Zn2Mg4YbDy (P-4m2); a learned potential, on a structure that the potential relaxed and DFT didn't; equilibrium volume V0 from ML force field relaxation only (no DFT relaxation): 21.77 A^3/atom; energy of formation ΔEf from a machine-learned interatomic potential at the geometry optimized with that potential rather than DFT: -0.130 eV atom⁻¹; machine-learned force field energy above the hull of competing phases (MLFF-optimised geometry, not optimised by DFT): 63 meV per atom